First-principles data

| crystal | symmetry | theory | result | experiment |
|---|---|---|---|---|
| cubic Tb2O3 | - | r²SCAN | C_V,m at 50 K 18.5 J/(mol K); C_V,m at 100 K 45.5 J/(mol K); C_V,m at 200 K 84.0 J/(mol K); C_V,m at 298 K 102.0 J/(mol K); C_V,m at 600 K 118.0 J/(mol K); C_V,m at 1000 K 122.5 J/(mol K) | heat capacity 115.1 J/(mol K) (298.15 K) |
| Ag3Sn:Zn,Ga (5 Zn_Ag per 18 Ag sites, 1 Ga_Sn per 6 Sn sites) | - | r²SCAN | volume change relative to the constituent elements -3.81 %; energy of formation ΔE_f 0.0311 eV/atom; energy above the convex hull of competing phases 0.0505 eV/atom | - |
| Th2OsBr2 | R-3m, no. 166 | r2SCAN+rVV10 | energy above the convex hull 0.0 meV/atom; E_coh 6.10 eV per atom; density of states at the Fermi level 0.23 per eV per atom; band value of the electronic specific heat coefficient 2.70 mJ/(mol K²); theoretical density 9.01 g cm⁻³; heat of formation with spin-orbit effects included -1.229 eV per atom | - |
| Ba2LaPt | P4/nmm, no. 129 | r²SCAN | energy above the convex hull 4 meV/atom; E_coh 4.05 eV per atom; density of states at the Fermi level 0.55 per eV per atom; band value of the electronic specific heat coefficient 5.20 mJ/(mol K²); theoretical density 5.49 g cm⁻³; heat of formation with spin-orbit effects included -0.608 eV per atom | - |